DFT results

Q: What does AMSET without the carriers' screening of phonons (r2SCAN's bands fitted to HSE06's, with spin-orbit coupling) give for ordered W$_{0.75}$Mo$_{0.25}$Te$_2$ (space group P6$_3$/mmc, No. 194) (temperature: 900, bands: hse06, carriers: electrons, doping: 19)?
A: The inverse electron lifetime due to polar phonons in the impurity-free crystal at 900 K is 19.2 per ps and the Seebeck coefficient calculated with AMSET at 900 K and an electron concentration of 10¹⁹ cm⁻³ is -539 uV/K.